Calculated properties

crystal, symmetry, functional, result
Sr₂Bi₂Ti₂OF₂, I4/mmm, DFT (r2SCAN), energy above the ground-state hull 0.0 meV per atom; E_coh per atom 4.82 eV per atom; D(E_F) 0.06 per eV per atom; band value of the electronic specific heat coefficient 1.35 mJ/(mol K²); mass per unit volume 6.72 g/cm³; DFT+SOC formation energy -2.349 eV per atom
Nb₂Ir₂In, P4/mbm, PBEsol+DMFT, linear specific heat coefficient γ 6.625 mJ/(mol K²)
Mg₂HgSe₃, Cc, "a learned potential, harmonic, at constant volume, without any electrons' part, on a structure that the potential relaxed and DFT didn't", harmonic heat capacity at 298 K by a learned potential 139.8 J/(mol K)
Si₂TiS₃Se₃, P3m1, PBEsol+DMFT, linear specific heat coefficient γ 2.349 mJ/(mol K²)
Ruddlesden–Popper Nd₂Ti₂O₅S₂, -, DFT (r2SCAN), phonon entropy S_ph(50 K) 15 J/(mol K); phonon entropy S_ph(100 K) 60 J/(mol K); phonon entropy S_ph(200 K) 161 J/(mol K); phonon entropy S_ph(298 K) 243 J/(mol K); phonon entropy S_ph(600 K) 415 J/(mol K); phonon entropy S_ph(1000 K) 550 J/(mol K)
Nb3Te, Pm-3n, DFT (r2SCAN), isochoric molar heat capacity at 50 K 23.2 J/(mol K); isochoric molar heat capacity at 100 K 62.4 J/(mol K); isochoric molar heat capacity at 200 K 87.6 J/(mol K); isochoric molar heat capacity at 298 K 94.0 J/(mol K); isochoric molar heat capacity at 600 K 98.4 J/(mol K); isochoric molar heat capacity at 1000 K 99.2 J/(mol K)
Ce₂Pd₄In₅, P2₁/m, DFT (r2SCAN), energy above the ground-state hull 11 meV per atom; E_coh per atom 4.02 eV per atom; D(E_F) 0.49 per eV per atom; band value of the electronic specific heat coefficient 12.6 mJ/(mol K²); mass per unit volume 9.09 g/cm³
Pt₈Cu₂In, C2/m, DFT (r2SCAN), energy above the ground-state hull 47 meV per atom; E_coh per atom 5.26 eV per atom; D(E_F) 0.70 per eV per atom; band value of the electronic specific heat coefficient 18.1 mJ/(mol K²); mass per unit volume 18.09 g/cm³; DFT+SOC formation energy -0.186 eV per atom